Cr3P in I-4, #82
functional: DFT (PBE)
remark: doubtful
unit cell volume: 370.9 Å³
number of formula units Z: 8

α-PbSnF4 in P4/nmm
functional: DFT (r2SCAN)
unit cell volume (12 atoms): 195.1 Å³

Pb2SnS2Se in Cm, #8
functional: AM05
unit cell volume (Z = 2): 311.7 Å³

MgMnFeF6 in C2/m, #12
functional: r²SCAN+U
unit cell volume (36 atoms): 435.2 Å³

VAsBr in Cmmm, #65
functional: DFT (PBEsol)
conventional cell volume: 248.6 Å³
number of formula units Z: 4

Sc6AsS5 in C2/m, #12
functional: DFT (r2SCAN)
conventional cell volume (Z = 2): 435.6 Å³

InGa2P3 in P3m1, #156
functional: DFT (r2SCAN)
volume of the conventional unit cell (Z = 1): 132.1 Å³

CdTe
functional: SevenNet-0 (machine-learned potential)
unit cell volume: 291.4 Å³
number of formula units Z: 4

VMnAl2B2 in Amm2, #38
functional: PET-OMat-S (machine-learned potential)
unit cell volume (12 atoms): 126.8 Å³

LiSr3RuO6 in R-3c, #167
functional: DFT (r2SCAN)
unit-cell volume (hexagonal axes, 66 atoms): 893.0 Å³

hollandite TiO2 in I4/m
functional: DFT (r2SCAN)
conventional cell volume: 307.7 Å³
number of atoms in the cell: 24

KNaHg2Br6 in R-3, #148
functional: PET-MAD-S 1.6 (machine-learned potential)
cell volume (hexagonal axes, 30 atoms): 1076 Å³
volume per atom: 35.85 Å³

Li4Ba2Cd4Si3Ge in Cm, #8
functional: DFT (PBEsol)
unit-cell volume: 604.9 Å³
number of formula units Z: 2

AgSe2 in Pa-3
functional: DFT (r2SCAN)
unit-cell volume (Z = 4): 277.0 Å³

V6WSn in Pm-3, #200
functional: DFT (r2SCAN)
volume of the conventional unit cell: 116.2 Å³
number of atoms in the cell: 8
volume per atom: 14.52 Å³

La in Im-3m, #229
functional: DFT (PBE)
unit-cell volume: 75.87 Å³
number of atoms in the cell: 2
volume per atom: 37.94 Å³

Sc3Tl in Pm-3m, #221
functional: MACE-MPA-0 (machine-learned potential)
unit-cell volume: 94.62 Å³
number of formula units Z: 1

TiWNiSi3 in Amm2, #38
functional: DFT (r2SCAN)
conventional cell volume: 161.6 Å³
number of atoms in the cell: 12

PdPtSn4 in P4/mmm, #123
functional: r²SCAN+SOC
volume of the unit cell (Z = 1): 136.4 Å³

InMgF3 in Pm-3m
functional: PET-MAD-S 1.6 (machine-learned potential)
unit cell volume: 67.91 Å³
number of formula units Z: 1

MnNi in P4/mmm, #123
functional: revTPSS
unit cell volume (2 atoms): 22.48 Å³
volume per atom: 11.24 Å³

Hf2TaNbC4 in P4/mmm, #123
functional: PET-MAD-S 1.6 (machine-learned potential)
unit-cell volume (8 atoms): 93.88 Å³

Cs2NaFeBr6 in Fm-3m, #225
functional: r²SCAN+rVV10
unit cell volume: 1269 Å³
number of atoms in the cell: 40
volume per atom: 31.72 Å³

BaSnF6 in R-3m, #166
functional: SevenNet-l3i5 (machine-learned potential)
unit-cell volume (hexagonal axes, Z = 3): 382.7 Å³

L11 PtCo
functional: PET-OMat-S (machine-learned potential)
unit cell volume (hexagonal axes): 81.47 Å³
number of atoms in the cell: 6

HgGeZn2Te4 in C2/m
functional: DFT (r2SCAN)
unit cell volume: 407.1 Å³
number of formula units Z: 2

Cr3Si in Pm-3n, #223
functional: PET-OMAD-S (machine-learned potential)
unit cell volume: 89.03 Å³
number of formula units Z: 2

Co3Sb in Pm-3m, #221
functional: PET-OMat-S (machine-learned potential)
volume of the conventional unit cell (4 atoms): 50.69 Å³

BaSe2 in C2/c, #15
functional: PET-MAD-S 1.6 (machine-learned potential)
conventional cell volume (Z = 4): 404.0 Å³
volume per atom: 33.67 Å³

Tl6AtBr5 in C2/m, #12
functional: r²SCAN+rVV10
unit cell volume (Z = 2): 890.4 Å³
volume per atom: 37.10 Å³

Ga2AsBi in P-4m2, #115
functional: SevenNet-0 (machine-learned potential)
unit cell volume: 113.3 Å³
number of formula units Z: 1
volume per atom: 28.34 Å³

Cs4SiI3 in I-43m
functional: SCAN
cell volume: 3471 Å³
number of atoms in the cell: 64